Ca2Cu3In in Fmmm was studied in DFT (r2SCAN), where its optical absorption per unit volume of a small spherical particle in water between 400 and 700 nm equals 29 μm²/μm³ and its optical absorption per unit volume of a small spherical particle in water between 700 and 1350 nm equals 6.8 μm²/μm³.
Within DFT (r2SCAN), Ir3B2 in Fdd2 is found to have an optical absorption per unit volume of a small spherical particle in water between 400 and 700 nm of 14 μm²/μm³ and an optical absorption per unit volume of a small spherical particle in water between 700 and 1350 nm of 4.7 μm²/μm³.
NiPtCuGa in F-43m was studied in DFT (r2SCAN), where its optical absorption per unit volume of a small spherical particle in water between 400 and 700 nm equals 21 μm²/μm³ and its optical absorption per unit volume of a small spherical particle in water between 700 and 1350 nm equals 6.4 μm²/μm³.
Within DFT (r2SCAN), rutile IrO2 is found to have an optical absorption per unit volume of a small spherical particle in water between 400 and 700 nm of 13 μm²/μm³ and an optical absorption per unit volume of a small spherical particle in water between 700 and 1350 nm of 21 μm²/μm³.
Within DFT (r2SCAN), CuIn in P6/mmm is found to have an optical absorption per unit volume of a small spherical particle in water between 400 and 700 nm of 12 μm²/μm³ and an optical absorption per unit volume of a small spherical particle in water between 700 and 1350 nm of 3.3 μm²/μm³.
Within DFT (r2SCAN), Zr3NiSb7 in Pnma is found to have an optical absorption per unit volume of a small spherical particle in water between 400 and 700 nm of 9.9 μm²/μm³ and an optical absorption per unit volume of a small spherical particle in water between 700 and 1350 nm of 3.5 μm²/μm³.
Within DFT (r2SCAN), Mg2AgIn in I4/mmm is found to have an optical absorption per unit volume of a small spherical particle in water between 400 and 700 nm of 8.7 μm²/μm³ and an optical absorption per unit volume of a small spherical particle in water between 700 and 1350 nm of 2.4 μm²/μm³.
Within DFT (r2SCAN), BaPdSi4 in C2/m is found to have an optical absorption per unit volume of a small spherical particle in water between 400 and 700 nm of 12 μm²/μm³ and an optical absorption per unit volume of a small spherical particle in water between 700 and 1350 nm of 3.7 μm²/μm³.
Within DFT (r2SCAN), YPdSb in P63mc is found to have an optical absorption per unit volume of a small spherical particle in water between 400 and 700 nm of 9.5 μm²/μm³ and an optical absorption per unit volume of a small spherical particle in water between 700 and 1350 nm of 2.9 μm²/μm³.
CaNiRhAs2 in I-4m2 was studied in DFT (r2SCAN), where its optical absorption per unit volume of a small spherical particle in water between 400 and 700 nm equals 22 μm²/μm³ and its optical absorption per unit volume of a small spherical particle in water between 700 and 1350 nm equals 7.6 μm²/μm³.
Within DFT (r2SCAN), Mg2RhZn in Cmcm is found to have an optical absorption per unit volume of a small spherical particle in water between 400 and 700 nm of 19 μm²/μm³ and an optical absorption per unit volume of a small spherical particle in water between 700 and 1350 nm of 6.4 μm²/μm³.
Within DFT (r2SCAN), Y3Pt12Zn in P4/mmm is found to have an optical absorption per unit volume of a small spherical particle in water between 400 and 700 nm of 9.2 μm²/μm³ and an optical absorption per unit volume of a small spherical particle in water between 700 and 1350 nm of 5.7 μm²/μm³.